Calculations on Th7Os3 (space group P63mc) with DFT-r2SCAN yield an E above hull of 0.0 meV/atom, an atomization energy per atom of 6.94 eV atom⁻¹, a total DOS at the Fermi energy of 0.93 per eV per atom, a Sommerfeld parameter γ from the bare DOS at EF of 21.8 mJ/(mol K²), a theoretical density of 13.22 g/cm³ and a heat of formation with spin-orbit effects included of -0.352 eV atom⁻¹. Calculations on CaMn2PN (space group #63) with DFT-r2SCAN yield a phonon contribution to the entropy (T = 50 K) of 4.5 J/(mol K), a phonon contribution to the entropy (T = 100 K) of 26.0 J/(mol K), a phonon contribution to the entropy (T = 200 K) of 76.0 J/(mol K), a phonon contribution to the entropy (T = 298 K) of 116.0 J/(mol K), a phonon contribution to the entropy (T = 600 K) of 195.5 J/(mol K) and a phonon contribution to the entropy (T = 1000 K) of 257.5 J/(mol K). With DFT-r2SCAN, we obtain for FeRh2 (space group #164) an E above hull of 108 meV/atom, an atomization energy per atom of 5.23 eV atom⁻¹, a total DOS at the Fermi energy of 1.11 per eV per atom, a Sommerfeld parameter γ from the bare DOS at EF of 7.83 mJ/(mol K²) and a theoretical density of 10.78 g/cm³. Calculations on Ti4NiSi (space group #124) with DFT-r2SCAN yield an E above hull of 32 meV/atom, an atomization energy per atom of 5.14 eV atom⁻¹, a total DOS at the Fermi energy of 0.80 per eV per atom, a Sommerfeld parameter γ from the bare DOS at EF of 11.34 mJ/(mol K²) and a theoretical density of 5.05 g/cm³. Calculations on A-Gd2O3 with DFT-r2SCAN yield a phonon contribution to the entropy (T = 50 K) of 11.0 J/(mol K), a phonon contribution to the entropy (T = 100 K) of 36.0 J/(mol K), a phonon contribution to the entropy (T = 200 K) of 84.0 J/(mol K), a phonon contribution to the entropy (T = 298 K) of 122.5 J/(mol K), a phonon contribution to the entropy (T = 600 K) of 201.0 J/(mol K) and a phonon contribution to the entropy (T = 1000 K) of 263.0 J/(mol K). In the lab, Gd2O3 (cubic, Ia-3) shows a standard entropy of 151 J/(mol K) (298 K). Calculations on ZrTi3Ta4Si4 (space group #107) with PBEsol+DMFT yield a γ of 19.07 mJ/(mol K²). With DFT-r2SCAN, we obtain for Fe5Si (space group Cmmm) an E above hull of 35 meV/atom, an atomization energy per atom of 4.79 eV atom⁻¹, a total DOS at the Fermi energy of 0.63 per eV per atom, a Sommerfeld parameter γ from the bare DOS at EF of 8.94 mJ/(mol K²) and a theoretical density of 7.36 g/cm³. Calculations on CaAuP (space group P63/mmc) with DFT-r2SCAN yield a lowest Γ-point phonon frequency excluding acoustic modes (imaginary reported as negative) of 57.48 1/cm, an isotropically averaged linear thermal expansion coefficient (TEC) at 300 K of 14.67 ×10⁻⁶ K⁻¹, a CTE perpendicular to c at 300 K of 12.22 ×10⁻⁶ K⁻¹, a linear thermal expansion coefficient parallel to the c axis at 300 K of 19.56 ×10⁻⁶ K⁻¹, a heat-capacity-weighted average of the mode Grüneisen parameters at 300 K of 1.700 and a Cp(300 K) of 72.00 J/(mol K). Calculations on the (010) surface plane of Ti2GaSi3 (space group #38) (3.6 Å film) with PBEsol+DMFT yield a γ of 10.836 mJ/(mol K²). Calculations on Y3Co3Cu (space group #63) with DFT-r2SCAN yield an E above hull of 43 meV/atom, an atomization energy per atom of 4.46 eV atom⁻¹, a total DOS at the Fermi energy of 0.33 per eV per atom, a Sommerfeld parameter γ from the bare DOS at EF of 5.46 mJ/(mol K²) and a theoretical density of 6.43 g/cm³. Calculations on amorphous Al47Hf35Si18 oxide with r²SCAN+rVV10 (remark: a learned potential made the glass) yield a S_vib(300 K) of 1.94 k_B per atom and a zero-point energy (ZPE) of 84.6 meV/atom. With r²SCAN+rVV10, we obtain for TlCuPuSeS2 (space group P21/m) an E above hull of 42 meV/atom, an atomization energy per atom of 4.26 eV atom⁻¹, a total DOS at the Fermi energy of 0.46 per eV per atom, a Sommerfeld parameter γ from the bare DOS at EF of 6.54 mJ/(mol K²), a theoretical density of 7.22 g/cm³ and a heat of formation with spin-orbit effects included of -1.064 eV atom⁻¹. Calculations on CrNiP (space group #62) with PBEsol+DMFT (remark: not the ground state) yield a γ of 33.90 mJ/(mol K²). Calculations on MgS2 (space group Pa-3) with DFT-PBEsol yield a lowest Γ-point phonon frequency excluding acoustic modes (imaginary reported as negative) of 112.5 1/cm, an isotropically averaged linear thermal expansion coefficient (TEC) at 300 K of 11.06 ×10⁻⁶ K⁻¹, a heat-capacity-weighted average of the mode Grüneisen parameters at 300 K of 1.115, a Cp(300 K) of 66.39 J/(mol K) and a S_298.15 of 74.37 J/(mol K). Calculations on La2UZrN4 (space group P2/m) with DFT-r2SCAN yield an E above hull of 0.0 meV/atom, an atomization energy per atom of 6.47 eV atom⁻¹, a total DOS at the Fermi energy of 0.33 per eV per atom, a Sommerfeld parameter γ from the bare DOS at EF of 6.24 mJ/(mol K²), a theoretical density of 8.97 g/cm³ and a heat of formation with spin-orbit effects included of -1.715 eV atom⁻¹. Calculations on Sr3Zn4Sn2 (space group #12) with DFT-r2SCAN yield an E above hull of 40 meV/atom, an atomization energy per atom of 2.46 eV atom⁻¹, a total DOS at the Fermi energy of 0.37 per eV per atom, a Sommerfeld parameter γ from the bare DOS at EF of 7.92 mJ/(mol K²), a theoretical density of 5.23 g/cm³ and a heat of formation with spin-orbit effects included of -0.483 eV atom⁻¹.